First-principles data

Crystal; Symmetry; Functional; Width of the hyperbolic frequency range [eV]; Interband ε_2 averaged over 800–2500 nm
Al3Ag7La2; P2/m, monoclinic; r²SCAN; 0.00; 37
Pd2Zr2Sc; P4/mbm, tetragonal; r²SCAN; 0.00; 50
BiTi8; I4/mmm, tetragonal; r²SCAN; 0.00; 42
Sn2Ni4LaCa; P-6m2, hexagonal; r²SCAN; 0.00; 19
Zr4C2BiP; P-6m2, hexagonal; r²SCAN; 0.01; 41
Au3Mg3Sr; P6_3/m, hexagonal; r²SCAN; 0.00; 49
Ag2Cs3Br7; I4/mmm, tetragonal; r2SCAN+rVV10; 0.36; 5.8
Sr2Pd3AuGa4; P-4m2; r²SCAN; 0.00; 44
In2Ag4MgSr; R-3m, rhombohedral; r²SCAN; 0.00; 31
AlGaAu2Ba; I-4m2, tetragonal; r²SCAN; 0.00; 19
YNi2In5; Immm; r²SCAN; 0.00; 34
CaMg2Pd2; I4/mmm; r²SCAN; 0.00; 27
YSe2S; Cmcm, orthorhombic; r2SCAN+rVV10; 2.53; 10
Al2Ga5Mg4; P2/m, monoclinic; r²SCAN; 0.00; 73
Sn5AgCa2; I-42m, tetragonal; r²SCAN; 0.00; 50
Ni2CoV; P4/mmm, tetragonal; r²SCAN; 0.00; 52
Ga5AuSr2; Cmcm, orthorhombic; r²SCAN; 0.00; 45
AlGa2Sc2; Fdd2, orthorhombic; r²SCAN; 0.00; 41
GaPd2CaGe; P4/nmm, tetragonal; r²SCAN; 0.00; 34
In3Ni; Pnma, orthorhombic; r²SCAN; 0.00; 56
Zn4Rh2Ni; I4/mmm, tetragonal; r²SCAN; 0.00; 32
ordered Hf0.25Ti0.75P; P3m1, trigonal; r²SCAN; 0.00; 37
Ga5CuPd; C2/c, monoclinic; r²SCAN; 0.00; 73
CuTe; C2/m, monoclinic; r²SCAN; 1.08; 22